Calculated properties

HfGeTe4 in Cmc21, neutral Hf vacancy, under hafnium-rich conditions by r2SCAN+rVV10 (remark: ends as Te on Hf's site beside a vacancy of Te) -> variation of the total magnetic moment 0.0 Bohr magnetons
Mn2SiO4 in Pnma, neutral Mn vacancy, 4a site (0, 0, 0), Mn-rich conditions by r2SCAN+U -> variation of the total magnetic moment 7 Bohr magnetons